Computed values

Compound	Space group	System	Theory	Remark	Result
GaCuSr2	R3m	(11-20)-oriented surface, film thickness 4.3 Å	HISS	doubtful: it includes the strain energy of another functional's geometry	E_surf 0.61 J/m²
Co6Pa2C	Fm-3m	-	revTPSS	-	average volume per atom 12.3 Å^3/atom
amorphous Al37B33Si30 oxide	-	-	r2SCAN+rVV10	a learned potential made the glass	density ρ 2.338 g/cm3; Young's modulus 66.424 GPa; average cation CN 3.830; mean bond distance 1.628 angstrom; ΔEf -2.876 eV atom⁻¹
Zn2FeCr3O8	R-3m	at 300 K	r2SCAN+U	-	heat-carrier mean free path (median) 250 nm; median group velocity vg of the heat carriers 3.8 km/s; κ-weighted median phonon relaxation time 51 ps
wurtzite beryllium oxide	P6_3mc	point defect F_O	r2SCAN	some electrons of F_O(-3) may be the host's own	ε(-/3-) − Ev 8.18 eV
Y2Zr3Ge4	P21/c	(11-3) surface	r2SCAN+rVV10	-	workfunction 3.60 eV
Cu2TbGe2	I4/mmm	-	r2SCAN	-	Tb 5d partial density of states at the Fermi level per eV per Tb atom 0.38; Cu 3d partial density of states at the Fermi level per eV per Cu atom 0.084; Ge 4s partial density of states at the Fermi level per eV per Ge atom 0.018; Ge 4p partial density of states at the Fermi level per eV per Ge atom 0.23
RuAlInO6	P-31c	-	r2SCAN	-	avg. Bader charge (In) 2.06 e; avg. Bader charge (Al) 2.59 e; avg. Bader charge (Ru) 2.27 e; avg. Bader charge (O) -1.15 e